Computed values

a learned potential, on a structure that the potential relaxed and DFT didn't predicts that ZnPd₁₁Ni₄Se₂ [P4/mmm, no. 123] has a mean atomic volume of the structure optimised with a machine-learned potential and not with DFT of 14.41 Å3/atom, an energy of formation ΔEf from a machine-learned interatomic potential at the geometry optimized with that potential rather than DFT of -0.178 eV per atom and a ML-potential decomposition energy (negative if stable, structure relaxed by the potential and not by DFT) of 38 meV atom⁻¹.